Simulation summary

Crystal; Symmetry; System; Method; Remark; Result; experimental value
Pd13Fe(110) slab; C2/m; -; r²SCAN; -; surface energy 1.5 J/m2; -
GeS; Cmcm; -; r2SCAN+D4; -; "density 3.54 g/cm³; energy above competing phases 32 meV/atom"; GeS (amorphous): density 3.31 g/cm³ (red-brown form, specific gravity)
MgAs2; I4122; arsenic vacancy, in the growth limit that most favours this defect; r2SCAN with HSE06 band edges; -; "formation energy with Fermi level at valence band top (charge +3) 1.44 eV; formation energy with Fermi level at valence band top (charge +2) 1.32 eV; formation energy with Fermi level at valence band top (charge +1) 0.97 eV; formation energy with Fermi level at valence band top (charge 0) 2.18 eV; formation energy with Fermi level at valence band top (charge -1) 3.05 eV; formation energy with Fermi level at valence band top (charge -2) 5.19 eV"; -
V2InO4; I41/amd; -; r²SCAN; -; magnetic moment 0.0 μB/atom; -
L12 Ni3Si; -; -; BLYP; -; bulk modulus 180 GPa; -
Ga9Au2La3; Immm; -; r²SCAN; -; "absorption of a small sphere in water (400 to 700 nm) 13 μm²/μm³; absorption of a small sphere in water (700 to 1350 nm) 4.3 μm²/μm³"; -
YOF; P21/c; sulfur-on-fluorine substitution; r2SCAN with HSE06 band edges; further charges may be stable; "zero phonon line (electron capture at charge 0) 4.80 eV; relaxation energy (electron capture at charge 0) 1.36 eV; mean phonon energy (electron capture at charge 0) 50 meV; lower bound on the Huang Rhys factor (electron capture at charge 0) 27.4; emission peak if radiative (electron capture at charge 0) 3.44 eV"; -
HfSc5P6; C2/m; -; r²SCAN; -; "mean Bader basin volume (Sc) 10.5 Å³; mean Bader basin volume (Hf) 13.2 Å³; mean Bader basin volume (P) 26.2 Å³"; -
SnIn2CdAs4; I-42m; -; Boltzmann equation in r2SCAN+rVV10; -; "share of the lattice thermal conductivity that is tunnelling between modes at 300 K by the Boltzmann equation in r2SCAN 1.01 %; mean width of the phonons, as a share of their frequency, at 300 K by the Boltzmann equation in r2SCAN 1.06 %"; -
Sr3Mg2Al7; R-3m; -; r²SCAN; -; "shear modulus 39.3 GPa; Young's modulus 93.8 GPa; Poisson ratio 0.19; density 3.00 g/cm³; hydrostatic bulk modulus 50.9 GPa; universal anisotropy index 0.01"; -
U2Rh2In; P4/mbm; -; r²SCAN; -; "elastic constant (C11) 158 GPa; elastic constant (C12) 101 GPa; elastic constant (C13) 93.8 GPa; elastic constant (C33) 161 GPa; elastic constant (C44) 42.5 GPa; elastic constant (C66) 42.5 GPa"; -
Zr3Au6Fe2Co; C2/m; on the lattice of Zr3Ir6Fe2Co; r²SCAN; -; computed band gap 0.0 eV; -
MoTe2; R3m; -; AMSET without the carriers' screening of phonons (r2SCAN's bands fitted to HSE06's, with spin-orbit coupling); -; "mobility of holes at 900 K by AMSET 16 cm²/(V s); peak power factor with holes at 900 K by AMSET 89.9 μW/(cm K²); Seebeck coefficient with 10¹⁹ holes per cm³ at 900 K by AMSET 535 μV/K; peak figure of merit with holes at 900 K for an assumed lattice 2.62; mobility of holes at 900 K by AMSET along the second-best axis 23 cm²/(V s); rate at which polar phonons scatter holes in the pure crystal at 900 K 29.7 per ps"; -
Ba2CaB2O6; C2/m; barium-on-calcium antisite; r2SCAN with HSE06 band edges; -; transition level above valence band (0/-1) 5.42 eV; -
HfSe2 monolayer in contact with Ir(100); -; -; r2SCAN+rVV10 with HSE06 band edges; "the sheet didn't stay whole; this method failed a lab check: a barrier's change between two contacts, against spectra"; "electron barrier 0.844 eV; hole barrier 0.292 eV"; -
NaC6; Pmmm; -; r²SCAN; -; "density 2.12 g/cm³; energy above competing phases 32 meV/atom; cohesive energy 6.65 eV/atom; states at Fermi level 0.25 per eV per atom"; -
TaRh2Zn; I4/mmm; -; r²SCAN; -; bulk modulus 238 GPa; -
MnSrO4; P21/c; -; r2SCAN+U shifted to the HSE06 gap; -; "computed onset above band gap 0.02 eV; onset of direct absorption at 10 per μm 2.07 eV; direct absorption at 589 nm 15 per μm; efficiency of an ideal solar cell 0.5 μm thick by direct absorption 21.1 %"; -
OsLaSrO6; P-31c; -; r²SCAN; -; "site moments (Os) 0.44 μB; site moments (O) 0.03 μB"; -
InNi2Ho2(010) slab; Cmmm; outermost layer Ho, subsurface Ni and, on the other side, outermost layer In, subsurface Ho; r²SCAN; -; "mean surface energy 1.28 J/m²; mean tensile surface stress averaged over directions 0.6 N/m"; -
IrSe2; Pnma; -; HSE; -; computed band gap 0.7 eV; optical gap 1.0 eV (300 K, direct, approximate)
VNbO5; P4/nmm; -; GGA-PBEsol; -; volume 13 Å³/atom; -
GeSiTe3; P-31m; -; rev-vdW-DF2; -; "density 5.56 g/cm³; energy above competing phases -2 meV/atom; states at Fermi level 0.50 per eV per atom"; -
FeCu3S4(101) slab; I-42m; outermost layer Cu, subsurface S, Cu, S and Fe; r²SCAN; -; work function 5.7 eV; -